Computed values

r2SCAN meta-GGA predicts that rhombohedral Li2PdH3 (lithium palladium hydride) in R-3m has a volume of the unit cell (hexagonal axes, 18 atoms) of 154.4 Å³ and a volume per atom of 8.580 Å³.

r2SCAN meta-GGA predicts that monoclinic Y2PtSn intermetallic in P2_1/m has a volume of the unit cell (8 atoms) of 200.7 Å³.

PET-OMat-S (machine-learned potential) gives monoclinic Ta5Au intermetallic in P2/m a volume of the unit cell (6 atoms) of 108.3 Å³.

DFT (PBEsol) predicts that TaCo2B in P21/c has a volume of the unit cell of 166.9 Å³ and a number of atoms in the cell of 16.

PBE+D3(BJ) predicts that trigonal ordered HfTe0.5Se1.5 in P3m1 has a volume of the unit cell (6 atoms) of 151.5 Å³.

HSE06 hybrid DFT predicts that scheelite-type lutetium arsenate has a volume of the unit cell of 270.2 Å³ and a number of formula units Z of 4.

r2SCAN+rVV10 predicts that triclinic C20H14CdO10 in P-1 has a volume of the unit cell of 427.5 Å³ and a number of formula units Z of 1.

PET-OMAD-S (machine-learned potential) gives CuPt-type In0.5Al0.5P a volume of the unit cell (hexagonal axes, 12 atoms) of 273.9 Å³.

r2SCAN meta-GGA predicts that Sc3Ni2Cu2 in C2/m has a volume of the unit cell (Z = 2) of 222.2 Å³.

r2SCAN meta-GGA gives rhombohedral HgMg3S2Te2 in R3m a volume of the unit cell (hexagonal axes) of 680.6 Å³ and a number of formula units Z of 3.

DFT (PBEsol) predicts that YPt2Pd in P4/mmm has a volume of the unit cell of 66.97 Å³, a number of atoms in the cell of 4 and a volume per atom of 16.74 Å³.

DFT (PBEsol) predicts that Ba3Li3CdAu4 in Cm (remark: doubtful) has a volume of the unit cell of 557.0 Å³ and a number of formula units Z of 2.